DFT results

We ran SevenNet-0 (machine-learned potential) on Sc6P3TeSe2 (C2/m) and found that its volume of the unit cell is 493.8 Å³, its number of atoms in the cell is 24 and its volume per atom is 20.57 Å³.